Calculated properties

Ba4Zr3O10 [I4/mmm]; HSE; volume of the conventional unit cell: 530.3 Å³; number of formula units Z: 2
YGa2N3 [Cmcm]; r²SCAN; volume of the conventional unit cell (Z = 4): 276.5 Å³
α-cristobalite SiO2; non-SCC DFTB (tight binding); volume of the conventional unit cell (12 atoms): 162.2 Å³; volume per atom: 13.52 Å³
monoclinic zirconium niobium telluride ZrNb2Te6 [C2/m, monoclinic]; r²SCAN+rVV10; volume of the conventional unit cell: 505.1 Å³; number of formula units Z: 2; volume per atom: 28.06 Å³
trigonal Al-Au-Cu compound Al2AuCu9 [P-3m1, trigonal]; EAM (force field); volume of the conventional unit cell: 159.0 Å³; number of formula units Z: 1
tetragonal hafnium rhodium antimonide Hf5RhSb2 [I4/mcm, tetragonal]; r²SCAN; volume of the conventional unit cell (Z = 4): 665.1 Å³; volume per atom: 20.78 Å³
tetragonal magnesium cadmium zinc telluride Mg3Cd2ZnTe6 [P-4m2, tetragonal]; r²SCAN; volume of the conventional unit cell (12 atoms): 399.9 Å³
rhombohedral Li2HN [R3m, rhombohedral]; PET-MAD-S 1.6 (machine-learned potential); volume of the conventional unit cell (hexagonal axes): 99.19 Å³; number of atoms in the cell: 12
tetragonal WO3 [P4/ncc, tetragonal]; PET-OMat-S (machine-learned potential); volume of the conventional unit cell (Z = 4): 229.5 Å³
hexagonal Li-Ir-Pd compound Li2IrPd [P-6m2, hexagonal]; r²SCAN; volume of the conventional unit cell: 53.52 Å³; number of formula units Z: 1; volume per atom: 13.38 Å³
orthorhombic tungsten titanium molybdenum sulfide W2TiMoS8 [Pmm2, orthorhombic]; rev-vdW-DF2; volume of the conventional unit cell (12 atoms): 218.0 Å³
trigonal ZrSiC2 [P3m1, trigonal]; GGA-PBEsol; volume of the conventional unit cell: 157.7 Å³; number of formula units Z: 3
monoclinic bismuth antimonide Bi3Sb5 [Cm, monoclinic]; PET-MAD-S 1.6 (machine-learned potential); volume of the conventional unit cell: 539.1 Å³; number of formula units Z: 2; volume per atom: 33.69 Å³
NiCo3Ge3Si [R3]; r²SCAN; volume of the conventional unit cell (hexagonal axes): 282.1 Å³; number of formula units Z: 3
tetragonal Y-Sc-Hf compound YScHf [I4mm, tetragonal]; r²SCAN; volume of the conventional unit cell (Z = 2): 157.4 Å³
tetragonal tungsten molybdenum nitride WMoN [I4_1md, tetragonal]; r²SCAN; volume of the conventional unit cell (Z = 4): 143.9 Å³; volume per atom: 11.99 Å³
Sc4Li2AlGa3 [Amm2]; HSE12s; volume of the conventional unit cell: 392.7 Å³; number of atoms in the cell: 20
orthorhombic zirconium titanium vanadium oxide ZrTiVO [Immm, orthorhombic]; LDA; volume of the conventional unit cell: 212.8 Å³; number of atoms in the cell: 16
CoPd2NiAl4 [I4mm]; GGA-PBEsol; volume of the conventional unit cell (16 atoms): 206.4 Å³; volume per atom: 12.90 Å³
orthorhombic strontium terbium selenide SrTb2Se4 [Pnma, orthorhombic]; r²SCAN; volume of the conventional unit cell: 785.7 Å³; number of atoms in the cell: 28; volume per atom: 28.06 Å³
orthorhombic Ti-Ga compound Ti5Ga [Cmmm, orthorhombic]; SOGGA11; volume of the conventional unit cell: 210.1 Å³; number of atoms in the cell: 12
trigonal Hf4VC3P2 [P-3m1, trigonal]; r²SCAN; volume of the conventional unit cell (10 atoms): 138.8 Å³
tetragonal ruthenium germanide Ru2Ge3 [I4/mmm, tetragonal]; r²SCAN; volume of the conventional unit cell: 145.5 Å³; number of formula units Z: 2
cubic ordered SnTe0.25Se0.75 [Pm-3m, cubic]; LDA; volume of the conventional unit cell (8 atoms): 219.7 Å³
SnSiC4P8 [P-43m]; GGA-PBEsol; volume of the conventional unit cell: 834.1 Å³; number of formula units Z: 1
rhombohedral lead cadmium sulfide PbCdS2 [R-3m, rhombohedral]; GGA-PBE; volume of the conventional unit cell (hexagonal axes): 285.2 Å³; number of atoms in the cell: 12; volume per atom: 23.76 Å³
rhombohedral copper nickel tin sulfide Cu2NiSnS5 [R3m, rhombohedral]; r²SCAN; volume of the conventional unit cell (hexagonal axes, 27 atoms): 502.2 Å³
cubic indium tin fluoride In2SnF6 [Fm-3m, cubic]; GGA-PBEsol; volume of the conventional unit cell (36 atoms): 631.6 Å³; volume per atom: 17.55 Å³
PtZrP2 [P4/nmm]; SevenNet-0 (machine-learned potential); volume of the conventional unit cell: 132.0 Å³; number of atoms in the cell: 8
rhombohedral IrBO3 [R-3c, rhombohedral]; r²SCAN; volume of the conventional unit cell (hexagonal axes): 276.3 Å³; number of formula units Z: 6
Au2GeO3 [Cmc21]; r²SCAN; volume of the conventional unit cell (Z = 4): 400.1 Å³
rhombohedral rubidium yttrium telluride RbYTe2 [R-3m, rhombohedral]; GGA-PBEsol; volume of the conventional unit cell (hexagonal axes): 431.0 Å³; number of formula units Z: 3